First-principles data

Calculations on TiTa₄Ge₃ [I4/mcm] with r2SCAN yield a current spin polarisation (positive for majority spin) of 0.00 %, a ħω_p (minimum over directions) of 2.43 eV, an ωp (maximum over directions) of 2.60 eV, a ρλ product of 38.1 10⁻¹⁶ Ω m², a best-axis resistivity scaling figure of merit ρ0 × λ of 35.7 10⁻¹⁶ Ω m² and a ρλ along the worst axis of 39.5 10⁻¹⁶ Ω m².
With r2SCAN, we obtain for YSbTe₄ [Pccm] a current spin polarisation (positive for majority spin) of 0.00 %, a ħω_p (minimum over directions) of 0.86 eV, an ωp (maximum over directions) of 7.31 eV, a ρλ product of 18.9 10⁻¹⁶ Ω m², a best-axis resistivity scaling figure of merit ρ0 × λ of 12.4 10⁻¹⁶ Ω m² and a ρλ along the worst axis of 595.4 10⁻¹⁶ Ω m².
With r2SCAN, we obtain for Ca₂NiS [Cmcm] a current spin polarisation (positive for majority spin) of 0.00 %, a ħω_p (minimum over directions) of 0.35 eV, an ωp (maximum over directions) of 2.82 eV, a ρλ product of 48.1 10⁻¹⁶ Ω m², a best-axis resistivity scaling figure of merit ρ0 × λ of 23.1 10⁻¹⁶ Ω m² and a square root of the Fermi-surface average of v_F² of 4.14 10⁵ m/s.
With r2SCAN+rVV10, we obtain for KMoO₃ [Pm3̄m] a current spin polarisation (positive for majority spin) of 3 %, a square root of the Fermi-surface average of v_F² of 7.55 10⁵ m/s, a ħω_p (minimum over directions) of 5.14 eV, a ρλ product of 14.0 10⁻¹⁶ Ω m², a best-axis resistivity scaling figure of merit ρ0 × λ of 14.0 10⁻¹⁶ Ω m² and a ρλ along the worst axis of 14.0 10⁻¹⁶ Ω m².
With r2SCAN+rVV10, we obtain for LiHf₃Se₆ [P3̄1m] a current spin polarisation (positive for majority spin) of 0.00 %, a square root of the Fermi-surface average of v_F² of 4.79 10⁵ m/s, a ħω_p (minimum over directions) of 0.94 eV, a ρλ product of 32.8 10⁻¹⁶ Ω m², a best-axis resistivity scaling figure of merit ρ0 × λ of 22.9 10⁻¹⁶ Ω m² and a ρλ along the worst axis of 241.6 10⁻¹⁶ Ω m².
Calculations on Y6MgRh2 [Immm] with r2SCAN yield a current spin polarisation (positive for majority spin) of 0.00 %, a ħω_p (minimum over directions) of 1.16 eV, an ωp (maximum over directions) of 1.98 eV, a ρλ product of 34.7 10⁻¹⁶ Ω m², a best-axis resistivity scaling figure of merit ρ0 × λ of 22.9 10⁻¹⁶ Ω m² and a ρλ along the worst axis of 58.6 10⁻¹⁶ Ω m².